DFT results

r2SCAN meta-GGA gives RhNd2Si3 (P6/mmm) an energy below which phonons contribute half of the electrical resistivity at 77 K of 13 meV. r2SCAN meta-GGA gives NiSmGe3 (Cmmm) an energy below which phonons contribute half of the electrical resistivity at 77 K of 12 meV. r2SCAN meta-GGA predicts that Cu2MgLa2 (P4/mbm) has an energy below which phonons contribute half of the electrical resistivity at 77 K of 8.3 meV. r2SCAN meta-GGA gives L12 Cu3Pd (Pm-3m) an energy below which phonons contribute half of the electrical resistivity at 77 K of 15 meV. PBEsol+SOC predicts that half-Heusler SnInLi has an energy below which phonons contribute half of the electrical resistivity at 77 K of 4.5 meV. r2SCAN meta-GGA predicts that Mg3Pr (Fm-3m) has an energy below which phonons contribute half of the electrical resistivity at 77 K of 8.4 meV. PBEsol+SOC gives HgPdLa (P-62m) an energy below which phonons contribute half of the electrical resistivity at 77 K of 9.0 meV. r2SCAN meta-GGA predicts that MoB (I41/amd) has an energy below which phonons contribute half of the electrical resistivity at 77 K of 25 meV. PBEsol+SOC predicts that ScAu3 (Pmmn) has an energy below which phonons contribute half of the electrical resistivity at 77 K of 8.8 meV. r2SCAN meta-GGA predicts that SrPt2 (Fd-3m) has an energy below which phonons contribute half of the electrical resistivity at 77 K of 10 meV. r2SCAN meta-GGA gives hafnium tritelluride (P2_1/m) an energy below which phonons contribute half of the electrical resistivity at 77 K of 11 meV. PBEsol+SOC predicts that AuPdYSi2 (I-4m2) has an energy below which phonons contribute half of the electrical resistivity at 77 K of 12 meV. r2SCAN meta-GGA gives CrTa2B2 (P4/mbm) an energy below which phonons contribute half of the electrical resistivity at 77 K of 19 meV. PBEsol+SOC predicts that La3Ta2N6 (I4/mmm) has an energy below which phonons contribute half of the electrical resistivity at 77 K of 12 meV. r2SCAN meta-GGA gives AlCu4 (P2_13) an energy below which phonons contribute half of the electrical resistivity at 77 K of 13 meV. r2SCAN meta-GGA gives ordered W0.25Mo0.75 (Fm-3m) an energy below which phonons contribute half of the electrical resistivity at 77 K of 22 meV. r2SCAN meta-GGA predicts that CdCuDy (P-62m) has an energy below which phonons contribute half of the electrical resistivity at 77 K of 9.8 meV. r2SCAN meta-GGA predicts that SnDy3C (Pm-3m) has an energy below which phonons contribute half of the electrical resistivity at 77 K of 11 meV. r2SCAN meta-GGA predicts that ordered Ba0.5Sr0.5PdIn2 (Amm2) has an energy below which phonons contribute half of the electrical resistivity at 77 K of 8.8 meV. PBEsol+SOC gives IrYSi3 (I4mm) an energy below which phonons contribute half of the electrical resistivity at 77 K of 14 meV.